First-principles data

Compound & Symmetry & Case & Method & Lowest optical phonon frequency at Γ (imaginary shown as negative) [cm-1] \\
\hline
orthorhombic W3Ir5 & Amm2 & - & GGA-PBEsol & 104.0 \\
trigonal NaRuS2 & P-3m1 & - & PET-OMat-S (machine-learned potential) & 117.6 \\
TaMn4Pt & F-43m & - & PET-OMat-S (machine-learned potential) & 107.2 \\
rhombohedral RbIBr2 & R-3m & - & HSEsol & 27.94 \\
orthorhombic BaCu3O4 & Cmmm & ε_biax = +1% in the (010) plane & r²SCAN & 105.6 \\
tetragonal Hf2GaBi3 & P-4m2 & ε_biax = -4.5% in the (001) plane & GGA-PBEsol & 66.90 \\
CrNb3C2N2 & P3m1 & - & MACE-MPA-0 (machine-learned potential) & 91.85 \\
tetragonal VNO5 & P4/nmm & - & BEEF-vdW & -128.5 \\
tetragonal AgInTe2 & I-42d & +1.5% [110] uniaxial strain & GGA-PBEsol & 30.56 \\
orthorhombic BaPb3S4 & Cmmm & +1.6% [010] uniaxial strain & GGA-PBEsol & -68.88 \\
phi-AgIn2 & - & ε_biax = -2% in the (001) plane & GGA-PBEsol & 52.98 \\
rock-salt GaTe & - & -3% [111] uniaxial strain & HISS+SOC & 52.23 \\